Calculated properties

Q: What does PBEsol give for H<sub>6</sub>LiNa<sub>2</sub>Ni (space group Fm-3m, #225)?
A: The volume of the conventional unit cell is 349.8 Å³ and the number of atoms in the cell is 40.

Q: What does SCAN give for A15 V3Ga (space group Pm-3n)?
A: The volume of the conventional unit cell (8 atoms) is 106.8 Å³ and the volume per atom is 13.35 Å³.